crystal & symmetry & functional & remark & result \\
\hline
As₂CaO₆ & P3̄1m, trigonal & PET-OMat-S (machine-learned potential) & - & conventional cell volume 107.9 Å³; number of atoms in the cell 9; volume per atom 11.99 Å³ \\
GeNd₄Se₃ & I4/mmm, tetragonal & r2SCAN+rVV10 & - & conventional cell volume 428.3 Å³; number of formula units Z 2 \\
fcc Pb & - & PET-OMat-S (machine-learned potential) & - & conventional cell volume (4 atoms) 130.0 Å³ \\
BaBiCdF & P4/nmm, tetragonal & HSE06 & - & conventional cell volume (Z = 2) 217.1 Å³ \\
Bi₂Se₅ & Fdd2, orthorhombic & PBEsol & - & conventional cell volume 1914 Å³; number of atoms in the cell 56 \\
CoCuTi₄ & P4/mmm, tetragonal & PBEsol & - & conventional cell volume 85.87 Å³; number of atoms in the cell 6 \\
CaGa2 & P63/mmc & r2SCAN & - & conventional cell volume 125.9 Å³; number of atoms in the cell 6 \\
Ge₄Ir₃Pt & P4/mmm, tetragonal & PBEsol & - & conventional cell volume (Z = 1) 116.9 Å³ \\
Br₄CaInNa & Imma, orthorhombic & r2SCAN+rVV10 & - & conventional cell volume 933.0 Å³; number of atoms in the cell 28 \\
H₂O₆TiW & R3, rhombohedral & PET-OMAD-S (machine-learned potential) & - & conventional cell volume (hexagonal axes, Z = 3) 250.3 Å³ \\
Mg₃NiO₄ & Pm3̄m, cubic & PBEsol & not the ground state & conventional cell volume (Z = 1) 72.58 Å³; volume per atom 9.072 Å³ \\
ordered YAl₀.₅In₀.₅I₄ & P1̄, triclinic & rVV10 & - & conventional cell volume 499.4 Å³; number of atoms in the cell 12 \\
FSY & P6̄m2, hexagonal & LAK & - & conventional cell volume 51.75 Å³; number of atoms in the cell 3; volume per atom 17.25 Å³ \\
CoFe₄MnO₈ & F4̄3m, cubic & PBE & - & conventional cell volume (56 atoms) 550.5 Å³ \\
CoRh₇ & Fm3̄m, cubic & PBEsol & not the ground state & conventional cell volume (Z = 4) 423.5 Å³; volume per atom 13.23 Å³ \\
AlSb & - & SevenNet-0+D3(BJ) (machine-learned potential) & - & conventional cell volume (8 atoms) 233.4 Å³; volume per atom 29.18 Å³ \\
layered hexagonal MgMoN₂ & - & r2SCAN+D3(BJ) & - & conventional cell volume 76.23 Å³; number of atoms in the cell 8; volume per atom 9.528 Å³ \\
ordered Hf₀.₇₅Zr₀.₂₅N & Pm3̄m, cubic & LDA & - & conventional cell volume 89.94 Å³; number of atoms in the cell 8 \\
GaScN2 & R3m & PBE & - & conventional cell volume (hexagonal axes) 160.6 Å³; number of atoms in the cell 12 \\
Al₅CoCu₂Ru & Imm2, orthorhombic & PBEsol & - & conventional cell volume 278.3 Å³; number of atoms in the cell 18 \\
N₈Si₃Ti₃ & P6̄, hexagonal & MACE-MPA-0 (machine-learned potential) & - & conventional cell volume (Z = 1) 169.4 Å³ \\
TbMn2O5 & Pbam & r2SCAN+U & - & conventional cell volume 352.6 Å³; number of atoms in the cell 32 \\
PPbSbZn₂ & P4mm, tetragonal & SCAN & - & conventional cell volume (Z = 1) 123.0 Å³ \\
BaCaCuF₇ & P2₁/c, monoclinic & r2SCAN & - & conventional cell volume 558.0 Å³; number of atoms in the cell 40 \\